r2SCAN+rVV10 predicts that Rb₄Tb₃NpS₈ (R3̄m) has a site moments without 4f moments (Np) of 3.62 μB.
r2SCAN predicts that PrFe2Ge2 (I4/mmm) has a site moments without 4f moments (Fe) of 2.84 μB and a site moments without 4f moments (Ge) of -0.06 μB.
r2SCAN gives ErU₂O₂S₃ (I4/mmm) a site moments without 4f moments (O) of -0.04 μB.